SrCaTi₂O₆ (space group I-42m) by rigid-ion Morse (force field) -> cell volume V 234.1 Å³, number of atoms in the cell 20
tungstia (space group P4/nmm) by AM05 -> cell volume V 111.3 Å³, number of atoms in the cell 8
ε-tantalum(III) nitride (space group P-62m) by r2SCAN -> cell volume V 68.48 Å³, number of formula units Z 3, volume per atom 11.41 Å³
Ca₂Pd₄As₃ (space group I-4m2) by r2SCAN -> cell volume V 355.1 Å³, number of formula units Z 2, volume per atom 19.73 Å³
NaAsS2 (space group P21/c) by RPBE (remark: it relaxed far from the starting structure) -> cell volume V 439.4 Å³, number of formula units Z 4, volume per atom 27.46 Å³
LS2 (space group Ccc2) by PBE -> cell volume V 420.4 Å³, number of atoms in the cell 36
Nb₃AlC₂N₂ (space group P3m1) by AM05 -> cell volume V (8 atoms) 101.9 Å³, volume per atom 12.74 Å³
LiMnP (space group P-62m) by r2SCAN -> cell volume V (Z = 3) 128.3 Å³, volume per atom 14.26 Å³